Formula  Symmetry  Method  Result
ordered Sc0.5Al0.5N  R-3m  LDA  conventional cell volume (hexagonal axes, 12 atoms) 114.5 Å³
NpPb3Li2S6  C2/m  r²SCAN  unit cell volume 569.0 Å³; number of formula units Z 2; volume per atom 23.71 Å³
SnCdF6  R-3  PBE  unit-cell volume (hexagonal axes) 400.3 Å³; number of atoms in the cell 24
SrKRbH4  I4mm  r²SCAN+rVV10  conventional cell volume 322.6 Å³; number of formula units Z 2
Au2NaCl3  I4/mmm  PBEsol  cell volume V 278.0 Å³; number of atoms in the cell 12
Pt5PdCo6  Immm  EAM (force field)  conventional cell volume 309.6 Å³; number of atoms in the cell 24
Cu2Pt3Mo  P4/mmm  r²SCAN  cell volume V (6 atoms) 84.07 Å³
Si4BiAsH4  R3m  HSE06+D3  unit-cell volume (hexagonal axes) 545.4 Å³; number of atoms in the cell 30
Ga3B2Sb5  I-4m2  PET-OMat-S (machine-learned potential)  unit cell volume (20 atoms) 497.9 Å³; volume per atom 24.89 Å³
YNb2Co2  I4/mmm  r²SCAN  unit cell volume 177.8 Å³; number of atoms in the cell 10; volume per atom 17.78 Å³
TaSrN2  R-3m  AM05  unit cell volume (hexagonal axes) 155.4 Å³; number of formula units Z 3
AgCN  P6mm  optB88-vdW  volume of the conventional unit cell 51.57 Å³; number of formula units Z 1
A15 IrMo3  -  PET-MAD-S 1.6 (machine-learned potential)  volume of the conventional unit cell 122.3 Å³; number of formula units Z 2; volume per atom 15.29 Å³
BaAgSb  P-6m2  PET-MAD-S 1.6 (machine-learned potential)  conventional cell volume 286.7 Å³; number of formula units Z 3; volume per atom 31.86 Å³
LiZrRhGe  F-43m  PBEsol  unit cell volume 236.2 Å³; number of atoms in the cell 16
GaInCa2N2  P4mm  SG4  unit-cell volume 100.2 Å³; number of atoms in the cell 6